Computed values

Formula	Space group	Case	Method	Remark	Result	observed
LiUSiO5	Cc	-	a switching path (energies and Berry phases in r²SCAN)	-	intrinsic coercive field 26.5 MV/cm	-
ordered Cd₀.₅Hg₀.₅S	P-4m2, tetragonal	[110]–[001] shear strain: +2.25%	PBE+D3(BJ)	-	strain energy per atom 0.916 meV/atom; τ 0.507 GPa	-
Na₂CaC₂O₆	P1, triclinic	-	PBEsol	without LO-TO splitting	highest Γ-point phonon frequency 1446 cm-1	-
α-aluminium fluoride	R-3c, rhombohedral	-	PBE	-	total (electronic + ionic) dielectric constant 5.1	static permittivity = 6
O3-LCO	-	(0001) in-plane biaxial strain of +0.75%	RPBE	-	strain energy per atom 1.104 meV/atom; mean in-plane stress σ∥ (positive = tensile) 2.692 GPa	-
MoTiN	I4₁md, tetragonal	-	r2SCAN	-	E_form -0.91 eV atom⁻¹	-
ThZnTeO₆	P312, trigonal	-	HSE06	-	cell volume per atom 13.1 Å³ per atom	-
HgB₂S₄	P-1, triclinic	-	HSE06	-	calculated energy gap 3.65 eV	-
Be₂MgCl₆	C2/c, monoclinic	-	r2SCAN	-	magnetization M 0.00 Bohr magnetons per atom	-
brucite MgH₂O₂	-	(0001)-plane biaxial strain: +3%, cell clamped out of plane	r²SCAN+rVV10	-	calculated minimum vertical band gap 4.965 eV	-
C15 BiAu₂	-	-	PBEsol	-	mean density of states in a window of roughly ±0.2 eV centred on EF 0.227 states/eV per atom; isotropic shear modulus μ (Hill approximation) 28.68 GPa; isotropic Young's modulus in the Voigt–Reuss–Hill (VRH) scheme 79.86 GPa; elastic stiffness c11 154.5 GPa; elastic stiffness c12 107.7 GPa; elastic stiffness c44 32.86 GPa	-
thallium oxychloride (TlOCl)	Pmmn, orthorhombic	-	an optimally tuned hybrid (PBE-based)	-	optimally tuned short-range exact-exchange fraction 32.5 %; spread of the Wannier function used for tuning 1.32 Å²	-
Zr3Nb4Zn	P4/mmm	-	r2SCAN	-	E_form -0.06 eV atom⁻¹	-
PbRa₂F₆	Fmm2, orthorhombic	-	r2SCAN	-	magnetization M 0.00 Bohr magnetons per atom	-
Rh₂HfLu	Fm-3m, cubic	-	r2SCAN	-	E_form -0.93 eV atom⁻¹	-
TcP	Pnma, orthorhombic	-	r2SCAN	-	crystal density 7.91 g cm⁻³; atomisation energy per atom 5.46 eV atom⁻¹; DOS at the Fermi level 0.69 per eV per atom	-
AcTlF₆	R-3, rhombohedral	temperature: 300	PET-OMat, anharmonic (SCPH), at 300 K (on a structure that the potential relaxed and DFT didn't)	-	SCPH atomic volume at 300 K using a machine learning interatomic potential 14.53 Å³ per atom	-
cesium tetrafluoroaluminate (CsAlF₄)	I-42m, tetragonal	-	PBE	-	crystal density 2.65 g cm⁻³; energy relative to competing phases 33 meV/atom; atomisation energy per atom 4.78 eV atom⁻¹	-
A15 Mo3Ga	Pm-3n	-	PET-OMAD-S (machine-learned potential)	-	isotropic shear modulus μ (Hill approximation) 122.3 GPa; isotropic Young's modulus in the Voigt–Reuss–Hill (VRH) scheme 311.8 GPa; elastic stiffness c11 444.1 GPa; elastic stiffness c12 124.2 GPa; elastic stiffness c44 102.1 GPa; Poisson's ratio (Hill) 0.275	-
RhSbSe₂S	Pnma, orthorhombic	-	r2SCAN	-	crystal density 6.14 g cm⁻³; energy relative to competing phases 23 meV/atom; atomisation energy per atom 3.65 eV atom⁻¹	-
Ba₂LiSb₃	I4mm, tetragonal	-	r²SCAN+rVV10	-	cell volume per atom 31.7 Å³ per atom	-
double perovskite AgCs₂AsCl₆	Fm-3m, cubic	-	r2SCAN	-	optical dielectric constant calculated with r2SCAN 4.51	-
MnBiSe₂Cl	C2/m, monoclinic	-	r²SCAN+rVV10	-	crystal density 6.13 g cm⁻³; energy relative to competing phases 15 meV/atom; atomisation energy per atom 3.44 eV atom⁻¹	-
InLa₃	P6₃/mmc, hexagonal	-	PBE	-	current spin polarisation (positive for majority spin) 0.0 %	-
Co₂F₇	P1, triclinic	-	r²SCAN+U	-	crystal density 3.72 g cm⁻³; energy relative to competing phases 60 meV/atom	-
zinc-blende aluminum phosphide	-	(001) in-plane biaxial strain of +1%	r2SCAN	doubtful: the result may have an error that comes from the set-up or the analysis	conduction-band effective mass 0.34 m₀	-
AcTeBr	P4/nmm, tetragonal	-	r²SCAN+rVV10	-	calculated energy gap 1.13 eV	-
LaTeCl	P4/nmm, tetragonal	-	r²SCAN+rVV10	-	magnetization M 0.00 Bohr magnetons per atom	-
rutile TiO2	P42/mnm	+1.5% biaxial strain in the (110) plane	LDA	-	min. optical phonon freq. at Γ (imag. as negative) -104.1 cm-1; mean electronic dielectric constant ε∞ 8.129; directionally averaged long-wavelength refractive index 2.851	unstrained TiO2 (rutile, P42/mnm): electronic permittivity = 7.37 (weighted mean over directions), refractive index = 2.75 (visible light)
Os₄RuWTa₂B₂	P4/mbm, tetragonal	-	PBE	-	crystal density 17.58 g cm⁻³; energy relative to competing phases 33 meV/atom; atomisation energy per atom 8.10 eV atom⁻¹; DOS at the Fermi level 0.22 per eV per atom	-
β-silicon carbide	-	-	r2SCAN	-	orientationally averaged effective hole mass (harmonic average) 0.477 m₀	hole mass = 0.45 m_e (3C)
Co₃MgB₂	P6/mmm, hexagonal	-	PBE	-	magnetization M 0.00 Bohr magnetons per atom	-